DFT results

crystal	space group	system	experimental value	method	remark	result
Mg<sub>2</sub>ZnSeS<sub>2</sub>	Cmc2<sub>1</sub>	-	-	r²SCAN+U, scaled to measurement	-	Mn²⁺ emission energy (r2SCAN+U) 2.34 eV
amorphous 74.7SiO<sub>2</sub>-20BaO-5.3P<sub>2</sub>O<sub>5</sub> (mol%)	-	-	-	r²SCAN+rVV10	a learned potential made the glass; this method failed its lab check; its conductivities tend to be low	vibrational thermal conductivity at 600 K in the Allen–Feldman model 0.815 W m⁻¹ K⁻¹
MoMn<sub>2</sub>GeN	P4/mbm	-	-	r²SCAN	-	zz component of the N electric-field-gradient tensor in its principal axis system -2.11 ×10²¹ V/m²; EFG asymmetry parameter η at the N site 0.00; abs(C<sub>Q</sub>) for N 1.04 MHz; highest NQR transition frequency for N 0.781 MHz
zinc-blende MgSe	-	+1.5% (111) biaxial strain	unstrained MgSe (zinc blende, F-43m): band gap = 4.05 eV (300 K)	GW (G0W0 from HSE06)	-	calculated smallest direct gap 4.431 eV
As<sub>2</sub>TeSe<sub>2</sub>	C2/m	-	-	r²SCAN+rVV10	-	hole mass 7° off the ab-plane normal 0.32 m₀; hole effective mass along the b axis 0.62 m₀; hole mass 7° off the a-axis 0.97 m₀
substitutional B on the Si site at the ZrSi(001)/Si(111) interface	-	areal density 1.95 × 10¹⁴ cm⁻²	-	r²SCAN	a nearly equal site gives another shift; the contact is strongly strained; the reference site may not be converged; a lone dopant may differ; an idealized interface; this method failed its lab check	interface segregation energy E<sub>seg</sub> with respect to bulk Si -0.69 eV; energy of segregation to the interface from within ZrSi -0.53 eV; ΔE for impurity transfer (bulk Si → bulk ZrSi) -0.16 eV
SeS2	P1	-	-	r²SCAN + SOC	-	intrinsic Seebeck coefficient along the direction of highest electrical conductivity at 900 K -653 uV/K; intrinsic Seebeck coefficient along the second most conductive axis at 900 K 186 uV/K; thermoelectric power of the undoped crystal along its least conducting principal axis at 900 K 49 uV/K
PrBiCu<sub>2</sub>O<sub>2</sub>Se<sub>2</sub>	P4mm	-	-	r²SCAN	-	shortest Bi–O bond length 2.30 Å; shortest Pr–O bond length 2.39 Å; shortest Cu–Se bond length 2.47 Å
Ga<sub>2</sub>Sn<sub>3</sub>	R-3c	-	-	r²SCAN	-	average net Bader charge per Ga atom -0.11 e; average net Bader charge per Sn atom 0.07 e
Sc<sub>8</sub>RuIr<sub>2</sub>	C2/m	-	-	r²SCAN	-	modulus of rigidity 22.3 GPa; Young's modulus 62.1 GPa; lateral contraction ratio ν 0.39; D<sub>calc</sub> 6.32 g/cm^3; K 93.8 GPa; A<sub>U</sub> 1.6
BaHfS<sub>3</sub>	Pnma	n-type conduction	-	HSE06 + SOC	-	maximum PF/τ at 300 K with a Seebeck coefficient of at least 100 μV/K in magnitude 15 ×10¹⁰ W/(m K² s)
PtAu<sub>5</sub>	C2/m	-	-	r²SCAN	-	stiffness coefficient c<sub>46</sub> -8.8 GPa
KNp(SO<sub>4</sub>)<sub>2</sub>	P-1	-	-	r²SCAN	-	stiffness coefficient c<sub>44</sub> 33.0 GPa; stiffness coefficient c<sub>55</sub> 34.5 GPa; stiffness coefficient c<sub>66</sub> 29.8 GPa; stiffness coefficient c<sub>14</sub> -9.6 GPa; stiffness coefficient c<sub>15</sub> 2.1 GPa; stiffness coefficient c<sub>16</sub> -3.2 GPa
Sc<sub>3</sub>SnO<sub>2</sub>	P6<sub>3</sub>/mmc	+0.75% [0001]/[1-100] shear strain	-	r²SCAN+SOC	-	density of states within about 0.4 eV of the Fermi energy 0.460 states/eV per atom
tetragonal WSi<sub>2</sub>	I4/mmm	T = 300 K	-	r²SCAN	-	median heat-carrier MFP 68 nm; median phonon group velocity (heat-carrying modes) 3.6 km s⁻¹; τ<sub>median</sub> of heat-conducting phonons 18 ps
Mn<sub>2</sub>PdO<sub>6</sub>	C2/m	T = 300 K	-	r²SCAN+U+rVV10	-	phonon frequency below which 50% of the heat is carried for a grain size of 100 nm 161 1/cm; phonon frequency below which 90% of the heat is carried for a grain size of 100 nm 302 1/cm
WTi<sub>2</sub>SiC<sub>4</sub>	P3m1	-	-	MS1	-	density of states within about 0.2 eV of the Fermi energy 0.316 states/eV per atom
ScNbPd<sub>2</sub>Sn<sub>2</sub>	R3m	-	-	r²SCAN	-	D<sub>calc</sub> 7.90 g/cm^3; energy relative to competing phases 10 meV/atom; atomization energy per atom 4.86 eV/atom
NbS<sub>2</sub>Br<sub>2</sub>	C2/m	-	-	r²SCAN+rVV10	-	frequency of the highest phonon mode 595 1/cm; mean phonon frequency 211 1/cm; Θ<sub>D</sub> from the first moment of the phonon DOS 406 K; largest gap in the vibrational density of states (VDOS) 222 1/cm; zero-point vibrational energy 39.3 meV/atom; specific heat at constant volume at 298 K 0.353 J/g·K
TlCu<sub>2</sub>OsCl<sub>8</sub>	P-1	-	-	r²SCAN+U+rVV10	-	shortest Cu–Cl bond length 2.25 Å; shortest Os–Cl bond length 2.29 Å; shortest Tl–Cl bond length 3.13 Å
Sm<sub>2</sub>Rh<sub>3</sub>Ge	R-3m	-	-	r²SCAN	-	n(Ge 4p) per atom summed over filled states 2.8; centroid of the occupied Ge 4p PDOS (E<sub>F</sub> = 0) -3.70 eV
In<sub>4</sub>BiSb<sub>3</sub>	P-43m	-	-	MACE-MPA-0 (machine-learned potential)	-	lowest zone-center optical phonon frequency (negative if imaginary) 37.37 1/cm
Na<sub>2</sub>AuSb	Cmcm	n-type conduction	-	HSE06 + SOC	-	maximum PF/τ at 600 K with a Seebeck coefficient of at least 100 μV/K in magnitude 18 ×10¹⁰ W/(m K² s); maximum PF/τ at 900 K with a Seebeck coefficient of at least 100 μV/K in magnitude 39 ×10¹⁰ W/(m K² s)
Ba<sub>3</sub>Ga<sub>2</sub>N<sub>4</sub>	C2/c	-	-	r²SCAN	-	K/G 2.07; P-wave velocity V<sub>P</sub> 4.49 km s⁻¹; shear-wave speed c<sub>s</sub> 2.43 km s⁻¹; Debye velocity 2.72 km s⁻¹; Debye temperature θ<sub>D</sub> 309 K; theoretical minimum κ<sub>L</sub> 0.76 W m⁻¹ K⁻¹
Cd2TeSe	I-42d	-	-	r²SCAN+rVV10	-	vibrational free energy at 50 K 19 meV/atom; vibrational free energy at 100 K 11 meV/atom; vibrational free energy at 200 K -19 meV/atom; vibrational free energy at 298 K -61 meV/atom; vibrational free energy at 600 K -233 meV/atom; vibrational free energy at 1000 K -521 meV/atom
C<sub>20</sub>H<sub>13</sub>BrO<sub>2</sub>S	P-1	-	-	r²SCAN+rVV10	-	conduction-band density-of-states effective mass 6.5 m₀; CB effective density of states at 300 K 4.1e+20 cm^-3; energy of the next conduction band above the lowest one 0.00 eV; effective hole mass 5.2 m₀; hole DOS mass m<sub>dh</sub> 7.0 m₀; effective valence band density of states (300 K) 4.7e+20 cm^-3
SrSnSe<sub>2</sub>	Pmc2<sub>1</sub>	-	-	r²SCAN	-	volume 30.2 Å3/atom
ScInGa<sub>2</sub>N<sub>4</sub>	C2/m	-	-	HISS	-	calculated smallest direct gap 3.892 eV
Y<sub>2</sub>PdGa<sub>10</sub>	I4/mmm	-	-	r²SCAN	-	real part ε<sub>1</sub> of the complex permittivity for 633 nm light -2.7; imaginary part of the dielectric function at 633 nm 33
CuZnGaF<sub>6</sub>	P-31c	-	-	r²SCAN	-	net magnetic moment μ 0.00 μB per atom
BaAuP	P6<sub>3</sub>/mmc	holes	-	r²SCAN + SOC	The undoped crystal's own electrons and holes change the coefficient by 10 μV/K or more up to 10²⁰ per cm³ at 300 K, up to 10²⁰ at 600 K and up to 10²⁰ at 900 K, and the second set's often at heavier doping and lower temperature too. Those values, of which some even have their sign reversed, hang on the overlap, and on giving electrons and holes the same relaxation time. r2SCAN can close a real gap	thermopower S with 1e+18 carriers/cm³ at 300 K -28 uV/K; thermopower S with 1e+19 carriers/cm³ at 300 K -26 uV/K; thermopower S with 1e+20 carriers/cm³ at 300 K -13 uV/K; thermopower S with 1e+21 carriers/cm³ at 300 K 24 uV/K
indium(101) on LaCu<sub>2</sub>(10-11)	-	-	-	r²SCAN+rVV10	-	work of interfacial separation 1.96 J m-2; smallest cross-interface atomic separation 2.63 Å; interfacial contact potential 0.87 eV